DFT results

According to PBEsol+DMFT, orthorhombic Sr₂IrRhN₂ in Pmmm has a γel of 6.246 mJ/(mol K²).
At the PBEsol+DMFT level, hexagonal Ti₂GeN in P6₃/mmc shows a γel of 5.768 mJ/(mol K²).